Simulation summary

Within r2SCAN+rVV10, Cs2Sc2USe6 (space group C2/m) is found to have a volume of the unit cell of 707.1 Å³ and a number of formula units Z of 2.

NaLaTi2Se6 (space group Amm2) was studied in PBEsol, where its volume of the unit cell (Z = 2) equals 493.9 Å³.

Within PBEsol, Mo₂FePt₉ (space group P4/mmm, No. 123) (remark: doubtful) is found to have a cell volume V of 177.7 Å³, a number of atoms in the cell of 12 and a volume per atom of 14.81 Å³.

Within SevenNet-0 (machine-learned potential), Pb₂TiHfO₆ (space group P4mm, No. 99) is found to have a volume of the unit cell of 138.5 Å³ and a number of atoms in the cell of 10.

Within SevenNet-l3i5 (machine-learned potential), Ga₄As₃N (space group P-43m, No. 215) is found to have a unit cell volume of 159.3 Å³ and a number of atoms in the cell of 8.

Within LDA, InCl₂Br (space group C2/m, No. 12) is found to have a cell volume (Z = 4) of 423.4 Å³.

Within PBE0, Zr₃Si₃N₈ (space group R-3m, No. 166) is found to have a unit cell volume (hexagonal axes, 42 atoms) of 453.5 Å³.

Within r2SCAN, AcPaNi₂Si₂ (space group P-3m1, No. 164) is found to have a volume of the conventional unit cell (Z = 1) of 118.8 Å³.

K₂AlTlTe₄ (space group I-42m, No. 121) was studied in WC, where its unit-cell volume equals 520.1 Å³, its number of formula units Z equals 2 and its volume per atom equals 32.50 Å³.

Tl₂GeTe₃ (space group P2₁/c, No. 14) was studied in r2SCAN+rVV10, where its volume of the conventional unit cell (24 atoms) equals 780.5 Å³.

Sc₂Zr₅O₁₃ (space group Cm, No. 8) was studied in PBE, where its unit cell volume (40 atoms) equals 574.8 Å³.

Within HSE06, MgInF5 (space group Immm) is found to have a cell volume of 193.5 Å³, a number of atoms in the cell of 14 and a volume per atom of 13.82 Å³.

Within PBEsol, LiIrS₂ (space group P-3m1, No. 164) is found to have a unit cell volume of 62.26 Å³ and a number of atoms in the cell of 4.

Within PBEsol, TaGe₂ (space group I4/mmm, No. 139) is found to have a volume of the conventional unit cell (6 atoms) of 95.32 Å³.

cubic InN was studied in PET-OMAD-S (machine-learned potential), where its conventional cell volume (8 atoms) equals 124.3 Å³.

Within PBE, Ir₄NiCu₃ (space group P2, No. 3) is found to have a unit cell volume of 106.4 Å³ and a number of formula units Z of 1.